[r2SCAN meta-GGA] Mg₅ZrPd₆ (Immm): free-carrier plasma energy without interband screening = 4.77 eV, smallest principal value of unscreened ħω_p = 4.35 eV, position of the lowest plasmon resonance = 12.27 eV, plasmonic figure of merit −ε′/ε″ at 633 nm = 0.60, opaque-surface solar absorptance α_sol = 32 %, luminous transmittance T_lum for a 10 nm thin film = 30 %
[r2SCAN meta-GGA] MgGaAl₆ (Amm2): free-carrier plasma energy without interband screening = 9.89 eV, smallest principal value of unscreened ħω_p = 9.65 eV, position of the lowest plasmon resonance = 15.06 eV, plasmonic figure of merit −ε′/ε″ at 633 nm = 1.5, opaque-surface solar absorptance α_sol = 11 %, luminous transmittance T_lum for a 10 nm thin film = 7 %
[r2SCAN meta-GGA] Ag₅Au₇ (C2/m): free-carrier plasma energy without interband screening = 7.38 eV, smallest principal value of unscreened ħω_p = 7.09 eV, plasmonic figure of merit −ε′/ε″ at 633 nm = 6.4, opaque-surface solar absorptance α_sol = 17 %, luminous transmittance T_lum for a 10 nm thin film = 63 %, width of the hyperbolic frequency range = 0.00 eV
[r2SCAN meta-GGA] HfFeCo₂B (P4/mmm): free-carrier plasma energy without interband screening = 2.44 eV, smallest principal value of unscreened ħω_p = 2.16 eV, position of the lowest plasmon resonance = 14.86 eV, opaque-surface solar absorptance α_sol = 49 %, luminous transmittance T_lum for a 10 nm thin film = 19 %, width of the hyperbolic frequency range = 0.00 eV
[r2SCAN meta-GGA] YNi₄Ga₈ (I4/mmm): free-carrier plasma energy without interband screening = 4.58 eV, smallest principal value of unscreened ħω_p = 4.14 eV, position of the lowest plasmon resonance = 15.29 eV, opaque-surface solar absorptance α_sol = 41 %, luminous transmittance T_lum for a 10 nm thin film = 22 %, width of the hyperbolic frequency range = 0.00 eV
[r2SCAN meta-GGA] YZr3 (P63/mmc): free-carrier plasma energy without interband screening = 3.20 eV, smallest principal value of unscreened ħω_p = 2.61 eV, position of the lowest plasmon resonance = 15.23 eV, plasmonic figure of merit −ε′/ε″ at 633 nm = 0.18, opaque-surface solar absorptance α_sol = 38 %, luminous transmittance T_lum for a 10 nm thin film = 19 %
[r2SCAN meta-GGA] FeCoPt (P6₃/mmc): free-carrier plasma energy without interband screening = 5.17 eV, smallest principal value of unscreened ħω_p = 4.58 eV, position of the lowest plasmon resonance = 13.97 eV, threshold photon energy ħω_ib for interband absorption = 0.44 eV, opaque-surface solar absorptance α_sol = 38 %, luminous transmittance T_lum for a 10 nm thin film = 12 %
[r²SCAN+rVV10] LaCrC (P4/nmm): free-carrier plasma energy without interband screening = 3.55 eV, smallest principal value of unscreened ħω_p = 1.79 eV, position of the lowest plasmon resonance = 11.50 eV, opaque-surface solar absorptance α_sol = 50 %, luminous transmittance T_lum for a 10 nm thin film = 27 %, width of the hyperbolic frequency range = 0.00 eV